Crystal, Space group, Case, Functional, Remark, Result
BaGa₂Ir₂, Fddd, -, DFT (r2SCAN), -, distance to the convex hull 0.0 meV per atom; cohesive energy 5.04 eV atom⁻¹; density of states at the Fermi level 0.05 per eV per atom; γ_band 0.60 mJ/(mol K²); theoretical density 10.17 g/cm³; formation enthalpy with spin-orbit coupling -0.625 eV atom⁻¹
"amorphous Ti–Ta–Zr–P alloy (46 at.% Ti, 15 at.% Ta, 15 at.% Zr and 24 at.% P)", -, -, DFT (r2SCAN), a learned potential made the glass, vibrational entropy at 300 K 3.56 k_B per atom; vibrational zero-point energy 38.6 meV per atom
BaCaPt₄, F4̄3m, -, DFT (r2SCAN), -, distance to the convex hull 50 meV per atom; cohesive energy 5.37 eV atom⁻¹; density of states at the Fermi level 0.75 per eV per atom; γ_band 10.56 mJ/(mol K²); theoretical density 13.24 g/cm³; formation enthalpy with spin-orbit coupling -0.858 eV atom⁻¹
BaNi₂P₂, I4/mmm, +2.4% (001) biaxial strain, PBEsol+DMFT, -, Sommerfeld parameter γ 8.840 mJ/(mol K²)